Simulation summary

r²SCAN+rVV10 gives Na8UO6 in R-3, no. 148 (absolute temperature 300 K) a percentage ratio of third-order to harmonic forces under classical thermal sampling of 19, a % of heat-carrying phonon scattering from 4ph processes of 6 and a Wigner coherence term as a percentage of total κ_L of 5.

r2SCAN meta-GGA gives Sr2MnS3 in Pnma, no. 62 (absolute temperature 600 K) a percentage ratio of third-order to harmonic forces under classical thermal sampling of 28, a % of heat-carrying phonon scattering from 4ph processes of 13 and a Wigner coherence term as a percentage of total κ_L of 21.

r2SCAN meta-GGA gives MgAs2O6 in P6_3/mcm, no. 193 (absolute temperature 600 K) a percentage ratio of third-order to harmonic forces under classical thermal sampling of 15, a % of heat-carrying phonon scattering from 4ph processes of 10 and a Wigner coherence term as a percentage of total κ_L of 9.

r2SCAN meta-GGA gives U2ZrS5 in Pnma, no. 62 (absolute temperature 600 K) a percentage ratio of third-order to harmonic forces under classical thermal sampling of 24, a % of heat-carrying phonon scattering from 4ph processes of 8 and a Wigner coherence term as a percentage of total κ_L of 18.

r²SCAN+rVV10 predicts that Rb3BS3 in P2_1/c, no. 14 (absolute temperature 300 K) has a percentage ratio of third-order to harmonic forces under classical thermal sampling of 20, a % of heat-carrying phonon scattering from 4ph processes of 14 and a Wigner coherence term as a percentage of total κ_L of 40.

r2SCAN meta-GGA gives Ca2ScNbO6 in P21/c (at 600 K) a percentage ratio of third-order to harmonic forces under classical thermal sampling of 21, a % of heat-carrying phonon scattering from 4ph processes of 17 and a Wigner coherence term as a percentage of total κ_L of 35.

r2SCAN meta-GGA predicts that Sr3Ga3SbSi2O14 in P321, no. 150 (absolute temperature 600 K) has a percentage ratio of third-order to harmonic forces under classical thermal sampling of 21, a % of heat-carrying phonon scattering from 4ph processes of 27 and a Wigner coherence term as a percentage of total κ_L of 50.

r2SCAN meta-GGA gives La3Sc5O12 in Ia-3d, no. 230 (absolute temperature 600 K) a percentage ratio of third-order to harmonic forces under classical thermal sampling of 21, a % of heat-carrying phonon scattering from 4ph processes of 8 and a Wigner coherence term as a percentage of total κ_L of 42.

r2SCAN meta-GGA gives Ho3CuGeS7 in P6_3, no. 173 (absolute temperature 300 K) a percentage ratio of third-order to harmonic forces under classical thermal sampling of 17, a % of heat-carrying phonon scattering from 4ph processes of 7 and a Wigner coherence term as a percentage of total κ_L of 10.

r²SCAN+rVV10 gives Sr3Ga2Sb4 in C2/c, no. 15 (absolute temperature 600 K) a percentage ratio of third-order to harmonic forces under classical thermal sampling of 30, a % of heat-carrying phonon scattering from 4ph processes of 17 and a Wigner coherence term as a percentage of total κ_L of 29.

r²SCAN+rVV10 predicts that IrS4 in P2_1/c, no. 14 (absolute temperature 300 K) has a percentage ratio of third-order to harmonic forces under classical thermal sampling of 15, a % of heat-carrying phonon scattering from 4ph processes of 3 and a Wigner coherence term as a percentage of total κ_L of 1.

r²SCAN+U gives BaMnTeO6 in P312, no. 149 (absolute temperature 600 K) a percentage ratio of third-order to harmonic forces under classical thermal sampling of 19, a % of heat-carrying phonon scattering from 4ph processes of 10 and a Wigner coherence term as a percentage of total κ_L of 7.